DFT results

RbLiS (P4/nmm)
functional: DFT (r2SCAN)
unit-cell volume (6 atoms): 141.4 Å³
volume per atom: 23.57 Å³

hexagonal Al3Pd2 (P6_3/mmc)
functional: MS0
unit-cell volume: 168.3 Å³
number of formula units Z: 2

tetragonal Ag2O2Sr (I4_1/amd)
functional: DFT-PBE
unit-cell volume: 348.8 Å³
number of atoms in the cell: 20

triclinic BrI4Rb (P-1)
functional: r2SCAN+rVV10
unit-cell volume: 545.6 Å³
number of atoms in the cell: 12

monoclinic MnO7P2Zn (C2)
functional: DFT-PBEsol
unit-cell volume: 242.4 Å³
number of formula units Z: 2

L12 AuPd3
functional: MACE-MPA-0 (machine-learned potential)
unit-cell volume (4 atoms): 64.25 Å³

orthorhombic Al2Co3PtRh2 (Pmmm)
functional: MACE-MPA-0 (machine-learned potential)
unit-cell volume: 104.7 Å³
number of formula units Z: 1

tetragonal Co2RuV (P4/mmm)
functional: HSE12s
unit-cell volume (Z = 1): 45.03 Å³

CsPS3 (Immm)
functional: hybrid DFT (HSE06)
unit-cell volume (Z = 4): 662.6 Å³

Ba2SnTiO6 (Fm-3m)
functional: DFT-PBE
unit-cell volume (Z = 4): 550.9 Å³
volume per atom: 13.77 Å³

HfPt2 (I4/mmm)
functional: PET-OMAD-S (machine-learned potential)
unit-cell volume: 100.7 Å³
number of formula units Z: 2

SnGe5Se3Te3 (Cm)
functional: PET-OMat-S (machine-learned potential)
unit-cell volume (Z = 2): 648.1 Å³

cubic AgCaInZn (F-43m)
functional: PET-OMAD-S (machine-learned potential)
unit-cell volume (16 atoms): 323.0 Å³

tetragonal GeNi2Pd2Ti (P4mm)
functional: DFT-PBEsol
unit-cell volume: 81.86 Å³
number of atoms in the cell: 6

alpha-LiAlO2 (R-3m)
functional: DFT-PBEsol
unit-cell volume (hexagonal axes): 97.96 Å³
number of formula units Z: 3

RbNTeO3F4 (P-1)
functional: DFT (r2SCAN)
unit-cell volume: 644.8 Å³
number of atoms in the cell: 40
volume per atom: 16.12 Å³

trigonal In2N3Y (P-3m1)
functional: DFT-PBEsol
unit-cell volume: 78.48 Å³
number of atoms in the cell: 6
volume per atom: 13.08 Å³

tetragonal GaMg6Sn (P4/mmm)
functional: DFT-PBE
unit-cell volume (Z = 1): 173.0 Å³
volume per atom: 21.63 Å³

orthorhombic hafnium carbodiimide (Hf(CN2)2) (Pbcn)
functional: r2SCAN+rVV10
unit-cell volume (Z = 4): 421.4 Å³

monoclinic C3Mo2S3Sc4 (C2/c)
functional: DFT (r2SCAN)
unit-cell volume (Z = 4): 675.8 Å³
volume per atom: 14.08 Å³

tetragonal Se2Te (P4_12_12)
functional: PET-OMat-S (machine-learned potential)
unit-cell volume: 388.2 Å³
number of formula units Z: 4

cubic Laves phase Al2Ca
functional: PET-OMat-S (machine-learned potential)
unit-cell volume: 515.3 Å³
number of atoms in the cell: 24
volume per atom: 21.47 Å³

tetragonal Ag2Sc3Zn (P4/mmm)
functional: DFT (r2SCAN)
unit-cell volume: 116.6 Å³
number of formula units Z: 1
volume per atom: 19.43 Å³

orthorhombic AlGa2Sb3 (F222)
functional: HISS
unit-cell volume (24 atoms): 551.4 Å³

TiZrSnC (P-6m2)
functional: r2SCAN+SOC
unit-cell volume: 131.8 Å³
number of atoms in the cell: 8

HoCuPb (P63mc)
functional: DFT-PBEsol
unit-cell volume: 132.1 Å³
number of atoms in the cell: 6
volume per atom: 22.02 Å³

tetragonal BrCdCl2Cs (P4/mmm)
functional: rev-vdW-DF2
unit-cell volume: 155.1 Å³
number of atoms in the cell: 5

MnP-type FeAs (Pnma)
functional: DFT-PBEsol
unit-cell volume: 103.3 Å³
number of formula units Z: 4

orthorhombic sodium tetrafluoroferrate (NaFeF4) (Cmc2_1)
functional: DFT (r2SCAN)
unit-cell volume (Z = 4): 320.9 Å³

monoclinic AuCuNi2Se8 (C2/m)
functional: DFT (r2SCAN)
unit-cell volume (Z = 2): 495.1 Å³

monoclinic As2K2O6Pu (C2/m)
functional: DFT (r2SCAN)
unit-cell volume (22 atoms): 420.6 Å³

orthorhombic Na3NbSe4 (Pmn2_1)
functional: DFT-PBE
unit-cell volume (Z = 2): 469.1 Å³